{"formula": "Rb2SbClF6", "sg": "C2/m", "xc": "r2SCAN", "nearest neighbours (Sb–F) [Å]": 1.89, "nearest neighbours (Rb–F) [Å]": 2.81, "nearest neighbours (Rb–Cl) [Å]": 3.22}
{"formula": "wurtzite ZnS", "sg": "P6_3mc", "measured": "band gap 3.91 eV (2H, 2 K, gap at Gamma)", "xc": "DD-PBE0", "theoretical smallest direct gap [eV]": 3.478}
{"formula": "gamma-LiFeO2", "sg": "I41/amd", "xc": "r²SCAN+U", "rms displacement along one axis at 298 K (Li) [Å]": 0.134, "rms displacement along one axis at 298 K (Fe) [Å]": 0.066, "rms displacement along one axis at 298 K (O) [Å]": 0.072}
{"formula": "ZrPdPtZn", "sg": "I-4m2", "xc": "r2SCAN", "interband ε2 (0.5 eV)": 57, "interband ε2 (0.75 eV)": 43, "interband ε2 (1 eV)": 34, "interband ε2 (1.25 eV)": 30, "interband ε2 (1.5 eV)": 28, "interband ε2 (2 eV)": 22}
{"formula": "Li3Rh2NpSe6", "sg": "C2/m", "xc": "r2SCAN", "sizes of spin moments (with spin-orbit coupling, Np) [μB]": 3.35}
{"formula": "Se2S", "sg": "C2", "case": "600 K", "xc": "r²SCAN+rVV10", "frequency below which heat is carried (50%) [cm-1]": 43, "frequency below which heat is carried (90%) [cm-1]": 97}
{"formula": "La3Pd4As4", "sg": "Immm", "xc": "r2SCAN", "states at the Fermi level per eV per atom of its element (La 5d)": 0.48, "states at the Fermi level per eV per atom of its element (La 4f)": 0.062, "states at the Fermi level per eV per atom of its element (Pd 4d)": 0.25, "states at the Fermi level per eV per atom of its element (As 4s)": 0.014, "states at the Fermi level per eV per atom of its element (As 4p)": 0.23}
{"formula": "Rb4Au2HCl", "sg": "P2/m", "xc": "HSE06", "formation energy [eV per atom]": -0.64}
{"formula": "Mo3B2", "sg": "P4/mbm", "case": "Pd substituting for Mo (6-fold site), 1 in 18", "xc": "r2SCAN", "density of states within about 0.4 eV of the Fermi level [states/eV per atom]": 0.469}
{"formula": "Mn2AlSi", "sg": "Pmmm", "xc": "r2SCAN", "magnetic moment [μB per atom]": 0.00}
{"formula": "SrPtSb", "sg": "P6_3/mmc", "xc": "PBEsol", "remark": "doubtful", "resistivity from phonons at 300 K (in the basal plane) [μΩ cm]": 40.74, "resistivity from phonons at 300 K (along c) [μΩ cm]": 234.8, "electron-phonon coupling constant λ": 0.857}
{"formula": "Hg4CdTeSe4", "sg": "I-4m2", "xc": "r²SCAN+rVV10", "states at Fermi level with spin-orbit coupling [per eV per atom]": 0.00}
{"formula": "Ba2La2Si4O13", "sg": "P-1", "xc": "r²SCAN shifted to the HSE06 gap", "refractive index at long wavelengths": 1.75, "electronic permittivity": 3.05, "refractive index at 589 nm": 1.77, "birefringence at long wavelengths": 0.005, "birefringence at 589 nm": 0.005, "Abbe number": 62}
{"formula": "Ca2NH", "sg": "R-3m", "case": "(11-20) surface plane, slab thickness = 3.5 Å", "xc": "PBEsol", "surface ionization energy [eV]": 2.64}
{"formula": "SrAg4Al6", "sg": "P-6m2", "xc": "r2SCAN", "nearest neighbours (Ag–Al) [Å]": 2.63, "nearest neighbours (Sr–Ag) [Å]": 3.38}
{"formula": "RbInBr3", "sg": "P-3", "xc": "r²SCAN+rVV10", "elastic constant (C15) [GPa]": -1.6}